Calculated properties

## BaPdIn (P2_13)
r2SCAN results
density: 6.31 g cm⁻³
ΔE vs. competing phases: 3 meV/atom
E_coh: 3.51 eV/atom
density of states at the Fermi energy: 0.57 per eV per atom

## NaTlO2 (R-3m)
r2SCAN0 results
computed energy band gap: 2.8 eV